DFT results

crystal; symmetry; method; result
In3GaO6; R3; PBEsol; cell volume (hexagonal axes, 30 atoms) 355.6 Å³
tetragonal Ti4CuAg; P4/mmm, no. 123; r2SCAN; unit cell volume (6 atoms) 96.84 Å³
tetragonal Fr2K2OI2; I4/mmm, no. 139; r2SCAN+D3(BJ)-ATM; conventional cell volume (Z = 2) 572.3 Å³
trigonal Y3Ag2AuTe6; P31m, no. 157; HSE06; volume of the conventional unit cell (Z = 1) 379.2 Å³
tetragonal Zr5Ni3; P4/mmm, no. 123; SevenNet-0 (machine-learned potential); "volume of the unit cell 146.1 Å³; number of formula units Z 1"
AgAu3Al4O8; Imm2; r2SCAN; "unit cell volume (32 atoms) 355.1 Å³; volume per atom 11.10 Å³"
orthorhombic Sn3Si; Fmm2, no. 42; MACE-MPA-0 (machine-learned potential); "cell volume V 529.6 Å³; number of formula units Z 4"
monoclinic TaWSi4; C2/m, no. 12; PBEsol; volume of the unit cell (12 atoms) 167.0 Å³